DFT results

formula	space group	system	theory	result
LiFeO2	I-42d	-	DFT-r2SCAN	theoretical smallest valence-to-conduction band separation at the same k-point 2.64 eV
GaAs, doped with 10^19.55 cm⁻³ Zn, grown at 1000 °C with anion share 0.6	-	-	HSE (33% exact exchange) with charged-cell correction	acceptor ionization energy 0.0236 eV
Tc₃Ti	#166	-	DFT-r2SCAN	D_calc 9.75 g cm⁻³; crystal binding energy relative to isolated atoms 6.12 eV/atom; density of states at the Fermi energy 0.942 per eV per atom
BaLaMnO₄	#107	double counting: following, kelvin: 600	PBEsol+DMFT at 600 K	percentage of magnetic-ion-derived states at the poorer edge of the DMFT gap E_g, reported as 0 if E_g is zero or set by a wide band 59 %
N₂Pa₂Po	#139	-	DFT-r2SCAN	average volume per atom 20.4 Å³/atom
AlBr₆Li₃	#146	-	time-dependent LDA	energy of the dominant peak in the electron energy-loss spectrum from time-dependent DFT 18.7 eV
HSc₂Si₂Ti₂	#139	-	r²SCAN+rVV10	magnetic moment per atom 0.18 μB/atom
AlK₂Mg₅Pb₂	#139	-	DFT-r2SCAN	D_calc 3.73 g cm⁻³; E_compound − E_competing phases -7 meV atom⁻¹; crystal binding energy relative to isolated atoms 2.12 eV/atom; density of states at the Fermi energy 0.29 per eV per atom